Calculated properties

| Crystal | Symmetry | Theory | Result |
|---|---|---|---|
| Au2Li | Fd-3m, cubic | r2SCAN | unit cell volume (24 atoms) 460.6 Å³ |
| ZrCaN2 | R-3m, rhombohedral | HSE06 | cell volume V (hexagonal axes, 12 atoms) 158.2 Å³ |
| WSe2 | P31m | r2SCAN+rVV10 | unit cell volume (Z = 3) 193.1 Å³ |
| IrO2 | P42/mnm | PBE | unit cell volume 65.22 Å³; number of formula units Z 2 |